With r2SCAN, we obtain for Lu<sub>6</sub>O<sub>3</sub>N<sub>2</sub> (space group C2/m) (+1.5% isotropic strain within the (100) plane) a volume of 14.5 Å³/atom.

With r2SCAN, we obtain for CuCd<sub>2</sub>GaS<sub>4</sub> (space group I-42m) (-1.5% [001] uniaxial strain) a volume of 21.8 Å³/atom.

With SevenNet-0 (machine-learned potential), we obtain for V<sub>4</sub>W<sub>2</sub>MnFe (space group Pmm2) a bulk modulus of 221 GPa.

Calculations on Ba2CaZn6 (space group P6/mmm) with r2SCAN yield a states at the Fermi level per eV per atom of its element (Ba 5d) of 1.04, a states at the Fermi level per eV per atom of its element (Ca 3d) of 0.56 and a states at the Fermi level per eV per atom of its element (Zn 3d) of 0.005.

Calculations on CsCoMo<sub>2</sub>O<sub>8</sub> (space group C2/m) with r2SCAN+U yield a calculated least direct gap of 2.77 eV.

Calculations on RbMg(CO<sub>3</sub>)<sub>2</sub> (space group C2/c) with r2SCAN yield a quadrupole coupling size (Mg) of 5.37 MHz, a highest NQR line (Mg) of 1.60 MHz, a field gradient Vzz (C) of 2.91 ×10²¹ V/m² and a field gradient's asymmetry (C) of 0.07.

With r2SCAN, we obtain for NiV2S4 (space group C2/m) an elastic constant (C44) of 67.1 GPa, an elastic constant (C55) of 60.1 GPa, an elastic constant (C66) of 43.6 GPa, an elastic constant (C15) of -13.0 GPa, an elastic constant (C25) of 4.3 GPa and an elastic constant (C35) of -4.3 GPa.

With r2SCAN, we obtain for Ca<sub>2</sub>Hf<sub>3</sub>S<sub>8</sub> (space group C2/m) (calculated at 300 K) a frequency below which heat is carried in 100 nm grains (50%) of 46 cm-1 and a frequency below which heat is carried in 100 nm grains (90%) of 124 cm-1.